Calculated properties

| formula | space group | functional | result |
|---|---|---|---|
| Sr₃In₂F₁₂ | P4/mbm, #127 | r²SCAN + spin-orbit coupling | r2SCAN gap with the coupling 5.72 eV |
| KCN₇ | P2₁/c, #14 | r²SCAN shifted to the HSE06 gap | refractive index at 589 nm (at 40° from c) 1.42; refractive index at 589 nm (along b) 1.72; refractive index at 589 nm (at 34° from a) 2.07 |